Computed values

r2SCAN+rVV10 predicts that triclinic HgC2NH2I2 in P-1 has a mean Bader charge (Hg) of 0.53 e, a mean Bader charge (C) of 0.57 e, a mean Bader charge (N) of -1.30 e, a mean Bader charge (H) of 0.10 e and a mean Bader charge (I) of -0.29 e.

r²SCAN gives hexagonal La2Mg6Zn3 in P-62m a mean Bader charge (La) of 1.33 e and a mean Bader charge (Zn) of -2.49 e.

r²SCAN predicts that monoclinic BiRh2Se2 in P21/m has a mean Bader charge (Bi) of 0.50 e, a mean Bader charge (Rh) of -0.03 e and a mean Bader charge (Se) of -0.22 e.

r²SCAN gives C14 Laves phase EuMg2 a mean Bader charge (Eu) of 0.92 e and a mean Bader charge (Mg) of -0.46 e.